DFT results

DFT (PBEsol) gives Hf2V2CN3 in Pmm2 a unit-cell volume of 81.69 Å³ and a number of formula units Z of 1.